Calculated properties

When tetragonal BeAg2SnTe4 (I-42m) is calculated with PET-OMAD-S (machine-learned potential), the cell volume is 471.3 Å³ and the number of formula units Z is 2.
When orthorhombic Ti2TaAl5 (Pmm2) is calculated with r2SCAN, the unit cell volume (8 atoms) is 127.2 Å³.
We ran PBE on Co2MnAl (Fm-3m) and found that its unit cell volume (16 atoms) is 184.8 Å³.
We ran SG4 on Ti6LiZn2Sn3 (C2/m) and found that its cell volume V is 402.6 Å³ and its number of atoms in the cell is 24.
We ran r2SCAN on La2Ru3Si5 (Ibam) and found that its unit cell volume (Z = 4) is 696.8 Å³.
When HgW2Te4 (Pm) is calculated with vdW-DF3-opt2, the unit cell volume is 196.3 Å³, the number of formula units Z is 1 and the volume per atom is 28.05 Å³.
We ran r2SCAN on VWAl (P3m1) and found that its cell volume (3 atoms) is 44.06 Å³ and its volume per atom is 14.69 Å³.
When Li3PH(BH4) (Cm) is calculated with r2SCAN, the volume of the conventional unit cell (Z = 2) is 211.0 Å³.
We ran HSE06 on monoclinic Y3N2 (C2/m) and found that its cell volume V is 182.6 Å³ and its number of formula units Z is 2.
When rhombohedral CdMgS2 (R3m) is calculated with PET-MAD-S 1.6 (machine-learned potential), the unit cell volume (hexagonal axes) is 288.1 Å³ and the number of formula units Z is 3.
When tetragonal Ti4IrZn (P4/mmm) is calculated with PBEsol, the cell volume V (6 atoms) is 91.98 Å³.
When monoclinic Zn3Be2Te5 (C2) is calculated with HSE06, the cell volume is 522.2 Å³ and the number of formula units Z is 2.
When rhombohedral BiSbTe3 (R3m) is calculated with LDA, the volume of the conventional unit cell (hexagonal axes) is 471.9 Å³, the number of atoms in the cell is 15 and the volume per atom is 31.46 Å³.
When tetragonal MnCo4Ge6 (I-42m) is calculated with r2SCAN, the unit cell volume is 317.0 Å³ and the number of formula units Z is 2.
When tetragonal Fe6MnPt (P4/mmm) is calculated with PET-OMat-S (machine-learned potential), the cell volume V is 96.37 Å³ and the number of atoms in the cell is 8.
We ran r²SCAN+rVV10 on L12 TiIr3 and found that its conventional cell volume is 56.62 Å³, its number of atoms in the cell is 4 and its volume per atom is 14.15 Å³.
We ran r2SCAN on monoclinic LaBiWO6 (Pc) and found that its conventional cell volume is 252.2 Å³, its number of formula units Z is 2 and its volume per atom is 14.01 Å³.
When monoclinic AlCrVO7 (P21/c) is calculated with r2SCAN, the conventional cell volume (Z = 4) is 499.2 Å³.
When tetragonal ZrGeSb (P4/nmm) is calculated with r²SCAN+rVV10, the unit cell volume is 126.0 Å³ and the number of formula units Z is 2.
We ran PBE on rhombohedral Ba2GaH6(BH4) (R3m) and found that its conventional cell volume (hexagonal axes, 42 atoms) is 475.4 Å³.
We ran r2SCAN on tetragonal Tc9Al8Ge10 (I4mm) and found that its volume of the unit cell is 764.6 Å³ and its number of formula units Z is 2.
We ran r2SCAN on Li2Ti3O6 (P-1) and found that its unit-cell volume is 106.3 Å³ and its number of atoms in the cell is 11.
When SnPb2SiGe4 (Amm2) is calculated with SevenNet-l3i5 (machine-learned potential), the volume of the unit cell (16 atoms) is 464.2 Å³.
When NbMoCo6 (P4/mmm) is calculated with MACE-MPA-0 (machine-learned potential), the volume of the unit cell is 96.40 Å³, the number of formula units Z is 1 and the volume per atom is 12.05 Å³.